DFT results

- Y2Ir9B6 (P6/mmm): DFT-r2SCAN Y 4d partial density of states at the Fermi level per eV per Y atom 0.36, Ir 5d partial density of states at the Fermi level per eV per Ir atom 0.18, B 2p partial density of states at the Fermi level per eV per B atom 0.11
- AlAs, Be migration by the interstitial mechanism, zinc-blende, charge +2: RPA+ on HSE06's orbitals barrier to long-range migration in 3D 1.01 eV
- Nb-Ti-Mo-Co compound NbTiMoCo (P4mm): RPA@PBEsol (remark: doubtful: it includes the strain energy of another functional's geometry) heat of formation -0.13 eV atom⁻¹
- cesium mercury selenide (Cs2Hg3Se4) (Ibam): r²SCAN+rVV10 K/G 2.21, vl 2.42 km s⁻¹, shear wave velocity 1.28 km s⁻¹, average sound velocity 1.44 km s⁻¹, Debye temperature 134 K, κ_min 0.27 W/m·K
- ordered Ba1.5Sr1.5MoN4 (P212121): DFT-r2SCAN ΔE(VB1–VB2) 0.00 eV
- GeInBiSe (P3m1): DFT (LDA) (remark: doubtful: the gap is so narrow that the bands may be inverted) directionally averaged hole effective mass (harmonic mean) 0.196 m_0
- Zn3PAt3 (Pm): r²SCAN+rVV10 shifted to the HSE06 gap calculated absorption onset relative to the band gap 0.13 eV, direct absorption onset at α = 10 μm⁻¹ 3.34 eV, linear absorption coefficient (direct transitions, 589 nm) 0.00 per μm, ideal PCE at 0.5 μm absorber thickness (direct transitions only) 16.9 %
- zircon-type YbVO4: DFT-HSE06 heat of formation -2.98 eV atom⁻¹
- rubidium iron tin chloride (Rb2FeSnCl6) (Immm): r²SCAN+U+rVV10 cell volume per atom 28.4 Å³ per atom
- Ag16Cd7NiSi8O32 (C2): DFT-r2SCAN calculated band gap Eg 0.53 eV
- Sc-Zn-Ga compound Sc4Zn3Ga (R-3m): DFT-r2SCAN number of electrons in occupied 3d states per Sc atom 2.1, occupied Sc 3d band centre relative to EF -1.65 eV, number of electrons in occupied 3d states per Zn atom 9.9, occupied Zn 3d band centre relative to EF -7.31 eV, number of electrons in occupied 4s states per Ga atom 1.3, occupied Ga 4s band centre relative to EF -6.60 eV
- iridium boride (IrB2) (C2/m): DFT-r2SCAN heat of formation -0.04 eV atom⁻¹